Computed values

We ran MS1 on wurtzite BP and found that its unit cell volume (Z = 2) is 46.63 Å³.

We ran r²SCAN on BiAgBa2 (space group Fm-3m, cubic) and found that its unit cell volume is 597.0 Å³ and its number of formula units Z is 4.

When PtRu (space group Pm-3m, cubic) is calculated with WC, the unit cell volume (Z = 1) is 29.37 Å³ and the volume per atom is 14.68 Å³.

When AuBiNCl (space group R3m) is calculated with LDA, the unit cell volume (hexagonal axes, Z = 3) is 224.9 Å³.